First-principles data

1. Mn3FeAl4 (P4/mmm): AM05 total spin moment per formula unit 6.05 μB
2. Tl2OsBr6 (Fm-3m, #225): HSEsol (remark: another spin order may be lower) total magnetic moment 2.00 μB/formula unit
3. Pt5AgAs (P4/mmm, #123): r2SCAN meta-GGA net moment 0.00 μB/formula unit
4. Zr2MnPt9 (P4/mmm, #123): rSCAN (remark: another spin order may be lower) net moment 4.92 μB/formula unit
5. Sc2Ni4CdPb (P4/mmm, #123): r2SCAN meta-GGA magnetic moment 0.00 μB per formula unit
6. Ni2CuAg (F-43m, #216): r2SCAN meta-GGA (remark: another spin order may be lower) magnetic moment 0.88 μB/formula unit
7. Li2U4O13 (I4/mmm): r²SCAN+U magnetic moment per formula unit 0.00 μB
8. Ni6RhZn (Fmmm): r2SCAN meta-GGA net magnetic moment 4.6 μB/formula unit